| Formula | Symmetry | Functional | Remark | Result |
|---|---|---|---|---|
| CoF2 | P-3m1 | r2SCAN+rVV10 | the magnetic order is undecided | net magnetic moment 0.00 μB per formula unit |
| WSi15C16 | Cm | r²SCAN | - | net moment 0.00 μB/formula unit |
| BaMnAs2O8 | C2/m | PBEsol+SOC | not the ground state | net magnetic moment 3.00 μB per formula unit |
| Co3Pt | I4/mmm | r²SCAN | - | magnetic moment per formula unit 6.08 μB |
| SrGd2Se4 | Fd-3m | r²SCAN | - | total spin moment 0.00 μB/formula unit |
| Si3BAs5 | C2/m | r²SCAN | - | total spin moment 0.00 μB/formula unit |
| CuTaS2 | Pnma | r²SCAN | - | magnetic moment 0.00 μB/formula unit |
| Ba2NiC2Te | P2/c | r2SCAN+rVV10 | - | total magnetic moment per formula unit 0.00 μB |
| Mo25As19 | Cm | r²SCAN | - | net magnetisation per formula unit 0.00 μB |
| MnScPaO6 | P312 | r2SCAN+U | - | magnetic moment per formula unit 0.00 μB |
| ScAl3N4 | Cm | HSE | - | magnetic moment 0.00 μB per formula unit |
| Ba2InCrO5 | Ima2 | r²SCAN | - | net moment 0.00 μB/formula unit |
| Lu3Ni | Cmcm | GGA-PBE | - | net moment per formula unit 0.00 μB |
| V5Al2C3 | R-3m | r²SCAN | - | magnetic moment 0.00 μB per formula unit |
| Na2FeCuAs2 | P-4m2 | r²SCAN | - | total spin moment per formula unit 0.00 μB |
| Cu2ZrF8 | I222 | r²SCAN | - | net moment per formula unit 0.00 μB |
| SrCu3O4 | P4/mmm | HSE | other calculations of this phase find no net moment | net magnetic moment 3.00 μB per formula unit |
| Ga2Al3Sb3Te3 | P1 | r2SCAN+rVV10 | - | net moment 0.00 μB/formula unit |
| VHfNbO6 | Cm | GGA-PBE | another spin order may be lower | total spin moment per formula unit 2.00 μB |
| Fe7Ni | C2/m | GGA-PBE | another spin order may be lower | magnetic moment per formula unit 17.83 μB |
| DyRh3PtPb | R3m | r²SCAN | 4f moments left out | total magnetic moment 0.00 μB/formula unit |
| Ni2TiSb | Fm-3m | r²SCAN | - | net magnetic moment 0.00 μB/formula unit |
| Na2NiPbO4 | P2/m | HISS | other calculations of this phase find no net moment | magnetic moment 2.0 μB/formula unit |
| VSi2C3 | Cm | r2SCAN+rVV10 | another spin order may be lower | magnetic moment 1.00 μB/formula unit |